Computed values

NaFeO$_2$ (sodium ferrite) [Pna2$_1$], transition: Néel by r2SCAN linear response => paramagnetic Curie temperature θ$_p$ from linear-response theory -1364 K, magnon band width W$_{mag}$ (linear-response method) 163 meV, magnon velocity v$_m$ calculated by the linear-response method 49.0 km/s
Br$_6$RuTc [P-31m], transition: Néel by PBE linear response => paramagnetic Curie temperature θ$_p$ from linear-response theory -217 K
BiO$_4$Os [C2/c], transition: Néel by r2SCAN linear response => paramagnetic Curie temperature θ$_p$ from linear-response theory -552 K, magnon band width W$_{mag}$ (linear-response method) 146 meV, magnon velocity v$_m$ calculated by the linear-response method 63.9 km/s
BaNi$_2$O$_4$Sr [C2/m], transition: Néel by r2SCAN linear response => paramagnetic Curie temperature θ$_p$ from linear-response theory -891 K, magnon band width W$_{mag}$ (linear-response method) 290 meV, magnon velocity v$_m$ calculated by the linear-response method 124.5 km/s
F$_6$K$_2$NiPt [P4/m], transition: Néel by PBE linear response => paramagnetic Curie temperature θ$_p$ from linear-response theory -687 K, magnon band width W$_{mag}$ (linear-response method) 352 meV, magnon velocity v$_m$ calculated by the linear-response method 100.1 km/s
BiMn$_2$Sb [P-3m1], transition: Curie by PBE linear response => paramagnetic Curie temperature θ$_p$ from linear-response theory 777 K, magnon band width W$_{mag}$ (linear-response method) 184 meV, spin stiffness D from linear-response theory 561 meV Å²
CrO$_{12}$OsSr$_4$Tc$_2$ [P4/m], transition: Curie by r2SCAN linear response => paramagnetic Curie temperature θ$_p$ from linear-response theory -869 K, magnon band width W$_{mag}$ (linear-response method) 239 meV
Mn$_3$Se$_4$Tl$_2$ [Ibam], transition: Néel by r2SCAN linear response => paramagnetic Curie temperature θ$_p$ from linear-response theory -1424 K
LiMoO$_2$ [R-3m], transition: Néel by r2SCAN linear response => paramagnetic Curie temperature θ$_p$ from linear-response theory -2173 K
MnO$_5$V$_4$ [C2/m], transition: Néel by r2SCAN linear response => paramagnetic Curie temperature θ$_p$ from linear-response theory -1256 K, magnon band width W$_{mag}$ (linear-response method) 243 meV, magnon velocity v$_m$ calculated by the linear-response method 42.7 km/s